DFT results

r2SCAN+rVV10 gives TiRuTeO7 (#5) a net magnetic moment per formula unit of 0.00 μB.
DFT-HSE06 gives PaCl4 (I41/amd) (remark: other calculations of this phase find no net moment) a net magnetic moment per formula unit of 1.0 μB.
DFT-PBEsol predicts that Ti3CrN4 (#123) (remark: another spin order may be lower) has a net magnetic moment per formula unit of 2.15 μB.
DFT-r2SCAN predicts that lithium thiogallate (#19) has a net magnetic moment per formula unit of 0.00 μB.
r2SCAN+U gives SrYCuFeO5 (#99) a net magnetic moment per formula unit of 0.00 μB.
DFT-r2SCAN predicts that Sr5Sb3 (#193) (remark: the magnetic order is undecided) has a net magnetic moment per formula unit of 0.98 μB.
DFT-r2SCAN gives B2 ruthenium aluminide a net magnetic moment per formula unit of 0.00 μB.
DFT-r2SCAN predicts that BaBiCuF7 (P21/c) (remark: the magnetic order is undecided) has a net magnetic moment per formula unit of 0.00 μB.
DFT-r2SCAN predicts that Lu2Ru3Cd (P63/mmc) has a net magnetic moment per formula unit of 0.00 μB.
DFT-r2SCAN predicts that AgAlP2S6 (#5) has a net magnetic moment per formula unit of 0.00 μB.
DFT-HSE06 gives Er2CI2 (P-3m1) (remark: 4f moments left out) a net magnetic moment per formula unit of 0.00 μB.
DFT-PBE gives RbNbBr6 (C2/c) a net magnetic moment per formula unit of 0.00 μB.